Computed values

P4/nmm Ba2OTe(001) on P21 HfZrO4(001) [ferroelectric hafnia (100)] / r2SCAN+rVV10 with HSE06 band edges / valence offset (film less substrate) 2.79 eV / conduction offset (film less substrate) -0.52 eV
O1-NiO2 in P-3m1 / mTASK / electron effective mass 1.09 electron masses
Cd3PbSe4 in R3m, rhombohedral / SevenNet-0 (machine-learned potential) / lowest optical phonon at the zone centre (negative if imaginary) 18.60 cm⁻¹
ZrFe4Au in F-43m, cubic, under biaxial strain of -1% in the (001) plane / MACE-MPA-0 (machine-learned potential) (remark: without LO-TO splitting) / highest zone-center phonon 225 cm⁻¹